Simulation summary

TPSS run on CsRbCaBrI₃ [#44] finished: volume of the unit cell = 684.3 Å³, number of atoms in the cell = 14
PBEsol run on WC-type NbN finished: volume of the unit cell = 21.32 Å³, number of formula units Z = 1
r²SCAN run on Pb₄AsSbBr₂ [#10] finished: volume of the unit cell = 259.8 Å³, number of formula units Z = 1
r2SCANh run on LiZnAsO4·H2O [Pna21] finished: volume of the unit cell = 460.4 Å³, number of atoms in the cell = 40
r²SCAN run on Na₂Zn₂O₃ [#96] finished: volume of the unit cell (28 atoms) = 355.4 Å³
PBEsol run on CoAuSn₆ [#148] finished: volume of the unit cell (hexagonal axes, Z = 3) = 563.1 Å³
PBE run on β-HGaO₂ finished: volume of the unit cell = 65.92 Å³, number of formula units Z = 2, volume per atom = 8.241 Å³
r2SCAN+rVV10 run on C16H15ClN2OS [P-1] finished: volume of the unit cell (Z = 2) = 751.0 Å³
HISS run on Mo3CP [Cmcm] finished: volume of the unit cell (Z = 4) = 246.5 Å³, volume per atom = 12.33 Å³
SevenNet-l3i5 (machine-learned potential) run on Au₂PdInSn₄ [#10] finished: volume of the unit cell = 195.7 Å³, number of formula units Z = 1
r2SCANh run on Li₇N₂F [#65] finished: volume of the unit cell = 204.4 Å³, number of atoms in the cell = 20
PBE run on Nb2O5 [Pbam] finished: volume of the unit cell (14 atoms) = 248.5 Å³